Calculated properties

* VRb2S3 (space group Cmcm, #63): r²SCAN+rVV10 unit cell volume 653.0 Å³, number of formula units Z 4
* Al3P2As (space group Cm, #8): PBEsol unit cell volume (Z = 4) 510.0 Å³, volume per atom 21.25 Å³
* ZnMnSe2 (space group I-42d): r2SCAN unit cell volume (16 atoms) 381.3 Å³
* alpha′-InAg3 (space group Pm-3m, #221): PBE unit cell volume (Z = 1) 75.89 Å³
* V2ZrScP2 (space group I4mm, #107): OFR2 unit cell volume 182.0 Å³, number of formula units Z 2
* TaTi8 (space group I4/mmm, #139): r²SCAN+D3(BJ) unit cell volume 307.1 Å³, number of formula units Z 2
* Cu2ClBr (space group P3m1): LDA unit cell volume 76.85 Å³, number of atoms in the cell 4
* RuHf2N3 (space group I4/mmm, #139): LDA unit cell volume (Z = 2) 128.6 Å³